DFT results

Within GGA-PBEsol, tetragonal ordered Mg0.5Zn0.5PbS2 [I-4] (4 GPa) (remark: doubtful: the cells may differ in a second way, such as a distortion that only some of them made, so their differences needn't come from the stated change) is found to have a volumetric strain of -20.09 %.
SnGe5 [Cm] (at 2 GPa) was studied in r²SCAN (remark: doubtful: the cell may not be fully relaxed), where its volumetric strain equals -3.080 %.
Within r²SCAN, TiNiGe [P-62m] (at 5 GPa) is found to have a volumetric strain of -2.719 %.
Sn7Ge3PbSi [P3m1] (at 4.5 GPa) was studied in r²SCAN, where its volumetric strain equals -7.451 %.
Within HSE, tetragonal NbYSe4 [I41/a] (4 GPa) is found to have a volumetric strain of -5.810 %.
Within r2SCAN+D3(BJ), hexagonal ditungsten trinitride [P63/mmc] (1.5 GPa) is found to have a volumetric strain of -1.489 %.
tetragonal Al4Ru5Ti [P4/mmm] (2.5 GPa) was studied in r²SCAN, where its volumetric strain equals -1.087 %.
monoclinic C3H6N2S [P21/c] (1 GPa) was studied in r2SCAN+D3(BJ) (remark: doubtful: two programs disagree under rVV10), where its volumetric strain equals -5.699 %.